{"formula": "SnGeO₂", "sg": "P4mm", "case": "biaxially strained by -1.5% in the (001) plane", "xc": "rVV10", "remark": "without LO-TO splitting", "maximum zone-center phonon frequency (no LO-TO splitting) [cm-1]": 471}
{"formula": "SrMg2Bi2", "sg": "I4/mmm", "case": "-2% biaxial strain in the (001) plane", "xc": "SevenNet-l3i5+D3(BJ) (machine-learned potential)", "V/N [A^3/atom]": 29.7}
{"formula": "Zr₄RhPt", "sg": "Cmmm", "xc": "r²SCAN", "small-sphere absorption in water over the 400–700 nm range [μm²/μm³]": 13, "small-sphere absorption in water over the 700–1350 nm range [μm²/μm³]": 3.9}
{"formula": "Ba₂Ir₃Al₉", "sg": "C2/c", "case": "Ir-193 Mossbauer data", "xc": "r²SCAN", "mean isomer shift δ with respect to metallic iridium [mm/s]": 0.34}
{"formula": "Y8AsTe4S3", "sg": "R-3m", "xc": "r²SCAN+rVV10", "ε_2 at 3 eV excluding the intraband (Drude) term": 4.5, "ε_2 at 5 eV excluding the intraband (Drude) term": 8.1}
{"formula": "Hf₆SnSb", "sg": "Pm-3", "xc": "r²SCAN", "modulus of rigidity [GPa]": 37.2, "E-modulus [GPa]": 101, "ν": 0.36, "calculated density [g/cm^3]": 12.7, "incompressibility K [GPa]": 117, "universal anisotropy": 3.6}
{"formula": "Ti₄O₅(110) surface", "sg": "I4/m", "case": "TiO-terminated, with TiO beneath", "xc": "r²SCAN", "work function [eV]": 2.78}
{"formula": "C15H5BBr6F2N2", "sg": "C2/c", "xc": "r²SCAN+rVV10", "convex hull distance ΔE_hull [meV/atom]": 280, "cohesive energy per atom [eV/atom]": 5.13, "calculated density [g/cm^3]": 2.60}